Calculated properties

Au5Sn with 4 of 20 Au atoms replaced by Ag | DFT (r2SCAN) | volume change on forming from the elements -4.25 % | heat of formation -0.0575 eV/atom | energy above competing phases 0.0067 eV/atom
Pd5Al3 with Cu on 8 of 20 Pd sites | DFT (r2SCAN) (remark: it fails the test of stability) | volume change on forming from the elements -5.63 % | heat of formation -0.6417 eV/atom | energy above competing phases 0.0586 eV/atom
Cu11Sb3 with 1 of 6 Sb atoms replaced by Bi | DFT (r2SCAN) | volume change on forming from the elements -10.9 % | heat of formation 0.106 eV/atom | energy above competing phases 0.10 eV/atom
Cu9Al4 with 5 of 16 Al atoms replaced by Sb | DFT (r2SCAN) (remark: it fails the test of stability) | volume change on forming from the elements -6.67 % | heat of formation -0.0787 eV/atom | energy above competing phases 0.0922 eV/atom
NiAl3 alloyed with Fe at 2 of 8 Ni positions and Ga at 10 of 24 Al positions | DFT (r2SCAN) (remark: it fails the test of stability) | volume change on forming from the elements -7.41 % | heat of formation -0.277 eV/atom | energy above competing phases 0.069 eV/atom
Ag5Zn8 with Al on 8 of 16 Zn sites | DFT (r2SCAN) (remark: it fails the test of stability) | volume change on forming from the elements 1.01 % | heat of formation 0.0353 eV/atom | energy above competing phases 0.062 eV/atom
Ag3Sb with 4 of 18 Ag atoms replaced by Ni | DFT (r2SCAN) (remark: it fails the test of stability) | volume change on forming from the elements -9.06 % | heat of formation 0.0779 eV/atom | energy above competing phases 0.17 eV/atom
Ni3In7 | DFT (r2SCAN) | volume change on forming from the elements -10.2 % | heat of formation -176 kJ/mol | energy above competing phases -15 kJ/mol
PdSn2 with 2 of 8 Pd atoms replaced by Cu | DFT (r2SCAN) | volume change on forming from the elements -5.65 % | heat of formation -0.3054 eV/atom | energy above competing phases 0.0177 eV/atom
Cu3Sn with 4 of 10 Sn atoms replaced by Sb | DFT (r2SCAN) | volume change on forming from the elements -10.4 % | heat of formation 0.0374 eV/atom | energy above competing phases 0.053 eV/atom
pure CuZn | DFT (r2SCAN) | volume change on forming from the elements -3.83 % | heat of formation -20.8 kJ/mol | energy above competing phases -1.36 kJ/mol | Young's modulus 101 GPa | bulk modulus 134 GPa | shear modulus 37 GPa
pure Au10In3 | DFT (r2SCAN) | volume change on forming from the elements -6.59 % | heat of formation -165 kJ/mol | energy above competing phases -1.6 kJ/mol